vdW-DF gives Sn2Si3CGe4 in R3m, #160 a volume of the conventional unit cell (hexagonal axes) of 727.0 Å³ and a number of formula units Z of 3.
rev-vdW-DF2 gives C3IN in P2_1/m, #11 a volume of the conventional unit cell (10 atoms) of 208.8 Å³ and a volume per atom of 20.88 Å³.